First-principles data

Calculations on La2Pt3Ge (111) in Pmm2 (terminated by half a plane of Pt over PtGe) with r²SCAN yield an E_vac − E_F of 3.87 eV.
With r2SCAN+rVV10, we obtain for Ag2AsTeS4 in P1 a formation energy from the elements of -0.04 eV atom⁻¹.
Calculations on GaAlS2 in Pnma with r²SCAN yield a formation energy from the elements of -0.90 eV atom⁻¹.
Calculations on CsTbTeI2 (101) in Pnma (against: Si) with band alignment (HSE06, as a correction to r2SCAN+rVV10) (remark: 4f levels left out) yield a HSE06 conduction band offset at the most stable surface relative to Si of 1.49 eV, an energy barrier for hole transfer from silicon at the most stable face with the HSE06 hybrid functional of 0.14 eV and a lower of the electron and hole barrier heights from silicon calculated with HSE06 of 0.14 eV.
Calculations on YAgS2 in P3m1 with r2SCAN shifted to the HSE06 gap yield a long-wavelength refractive index of 2.45, a high-frequency dielectric constant ε_∞ of 6.00, a refractive index at a wavelength of 589 nm of 2.61, an optical anisotropy Δn in the long-wavelength limit of 0.016, a Δn at 589 nm of 0.025 and a ν_d of 12.
With r²SCAN, we obtain for La2SbSe in R-3m a theoretical density of 6.23 g/cm3, an energy above the lowest-energy combination of other phases of 3 meV per atom and a density of states at the Fermi energy of 0.43 per eV per atom.
With r²SCAN, we obtain for CsCl-type VTc a net magnetization of 0.00 μB per atom.
With r²SCAN, we obtain for CaBi2O6 in P-31m a valence-band hole effective mass within the ab plane of 12 m₀ and an effective hole mass along the crystallographic c axis of 2.3 m₀.
With r²SCAN, we obtain for K2RuCl4F2 in C2/m an electric field gradient V_zz at F of 12.9 ×10²¹ V/m² and a quadrupole asymmetry parameter for fluorine of 0.09.
Calculations on Au2SiS3 in Cc with PBEsol yield a lowest zone-center optical phonon frequency (negative if imaginary) of 26.03 cm-1, an average high-frequency dielectric constant of 9.114 and a long-wavelength refractive index n_∞ averaged over polarisation directions of 3.019.
Calculations on Hg3Te2Br2 in I213 with r2SCAN+SOC yield a spin splitting ΔE_VB of 12 meV and a spin-splitting energy ΔE (CB) of 17 meV.
Calculations on Y2NiIr3Ga4 in P-4m2 with r²SCAN yield a 400–700 nm absorption cross section per volume of a sphere in water in the small-particle limit of 16 μm²/μm³ and a 700–1350 nm absorption cross section per volume of a sphere in water in the small-particle limit of 5.7 μm²/μm³.
With HSE06+D3(BJ), we obtain for a neutral Br vacancy (1-fold site) in TeBr4 in C2/c (30-atom cell, Te-rich) (remark: doubtful: it includes the strain energy of another functional's geometry) a formation enthalpy of 0.79 eV.
With r²SCAN, we obtain for Hf4PdGa in I422 a 400–700 nm absorption cross section per volume of a sphere in water in the small-particle limit of 18 μm²/μm³ and a 700–1350 nm absorption cross section per volume of a sphere in water in the small-particle limit of 4.3 μm²/μm³.
With r²SCAN, we obtain for ternary skutterudite Ge3Ir2Se3 in R-3 a mean atomic volume of 19.9 Å³ per atom.
With r2SCAN+U, we obtain for KNiPaO4 in Imma an average Bader volume of K of 18.2 Å3, an average Bader volume of Ni of 10.6 Å3, an average Bader volume of Pa of 16.8 Å3 and an average Bader volume of O of 15.1 Å3.
With r2SCAN+rVV10, we obtain for C9H11Cl3N2O3 in P-1 a NN C–Cl separation of 1.78 Å.
With MACE-MPA-0 (machine-learned potential), we obtain for PbCdSe2 in P3m1 a mean atomic volume of 34.9 Å³ per atom.
Calculations on ZrPN3 in C2/c (at T = 600 K) with r²SCAN yield a wavenumber below which modes carry 50% of the heat in a polycrystal with 100 nm grains of 122 cm-1 and a wavenumber below which modes carry 90% of the heat in a polycrystal with 100 nm grains of 583 cm-1.
Calculations on CaYMg2Au4 in R-3m with r²SCAN yield a maximum ρλ over the transport axes of 11.3 ×10⁻¹⁶ Ω m².
With r²SCAN, we obtain for Ti4VMn5 in P4/mmm an electronic DOS at the Fermi energy of 0.75 per eV per atom.
With r2SCAN+SOC, we obtain for electrons in the conduction band of AgAlS2 in R-3m a maximum PF/τ at 300 K of 14 ×10¹⁰ W/(m K² s), a maximum PF/τ at 600 K of 39 ×10¹⁰ W/(m K² s) and a maximum PF/τ at 900 K of 70 ×10¹⁰ W/(m K² s).
With r²SCAN, we obtain for Ag4Zn2Si2Se3S5 in P1 a mean atomic volume of 22.1 Å³ per atom.
Calculations on a N_O center in ZnSc2O4 in Fd-3m with r2SCAN with HSE06 band edges yield a 0–0 transition energy for electron capture starting from charge state 0 of 2.82 eV, a Franck–Condon relaxation energy on electron trapping by the 0 charge state of 1.12 eV, an average phonon energy for electron capture in charge state 0 of 61 meV, a HR factor S, lower limit (e⁻ capture, charge state 0) of 18.3, a classical CC-diagram barrier to nonradiative electron trapping by a defect of charge 0 of 0.64 eV and an emission maximum assuming radiative electron capture by a center of charge 0 of 1.69 eV.